According to r2SCAN, Ga2SnO4 (Ama2) (remark: signs depend on the cell's orientation) has a piezoelectric constant e15 of 1.05 C/m², a piezoelectric constant e24 of 1.03 C/m², a piezoelectric constant e31 of 0.65 C/m², a piezoelectric constant e32 of 0.60 C/m² and a piezoelectric constant e33 of 0.32 C/m².
According to r2SCAN, Pb3Zn3WO6(PO4)2 (No. 150) (remark: signs depend on the cell's orientation) has a piezoelectric constant e11 of 0.60 C/m² and a piezoelectric constant e14 of -0.05 C/m².
At the r2SCAN level, YAl3N4 (No. 8) (remark: signs depend on the cell's orientation) shows a piezoelectric constant e31 of -0.84 C/m², a piezoelectric constant e32 of 0.34 C/m², a piezoelectric constant e33 of -0.16 C/m² and a piezoelectric constant e35 of -0.05 C/m².